DFT results

Within HSE06 hybrid DFT, V2Fe3Ge2(10-11) (space group No. 160) (outermost layer a half layer of Ge, subsurface V, from the bulk band edges) is found to have a surface EA of 3.37 eV.
A Hf_Zr center in melt-quenched amorphous Zr2Al2O7 (arithmetic mean over sites) was studied in HSE06 hybrid DFT (remark: this method missed its lab check; a learned potential made the glass; only 3 of 6 sites gave a value), where its +1 → 0 charge transition level above the valence band top, atoms fixed in the relaxed structure of charge state +1 equals 2.31 eV and its E_c − E_vert(+1→0) equals 2.89 eV.
Within r2SCAN+rVV10, C7H4N2F2 (space group No. 2) is found to have a bulk modulus B_0 of 14 GPa.
Na2Tm2US6 (space group No. 12) was studied in r2SCAN meta-GGA (remark: 4f levels left out), where its ΔE_hull equals 25 meV atom⁻¹, its D_calc equals 5.02 g/cm3 and its total mag. moment w/o 4f contribution equals 0.00 μB per formula unit.
Rb3PbNp2O9 (space group No. 164) was studied in r2SCAN+U, where its Rb 4p PDOS per atom integrated over occupied states equals 5.9, its occupied Rb 4p band center relative to the valence band maximum equals -9.57 eV, its Pb 6s PDOS per atom integrated over occupied states equals 1.4, its occupied Pb 6s band center relative to the valence band maximum equals -6.58 eV, its Pb 6p PDOS per atom integrated over occupied states equals 0.9 and its occupied Pb 6p band center relative to the valence band maximum equals -4.00 eV.
Within r2SCAN shifted to the HSE06 gap, lutetium vanadate (LuVO4) (space group No. 63) is found to have a refractive index for 589 nm light polarised parallel to the a-axis of 2.00, a b-axis refractive index at 589 nm of 2.02 and a refractive index along the c axis at 589 nm of 2.07.
Within r2SCAN+rVV10, Ag4HfSe4 (space group I-42m) is found to have a ⟨V_Bader⟩(Ag) of 23.3 Å^3, a ⟨V_Bader⟩(Hf) of 14.7 Å^3 and a ⟨V_Bader⟩(Se) of 30.2 Å^3.
Zr6TaIn3C6Bi2 (space group No. 164) (face: (0 1 8)) was studied in r2SCAN+rVV10, where its A({018})/A_total from the Wulff construction equals 30 %.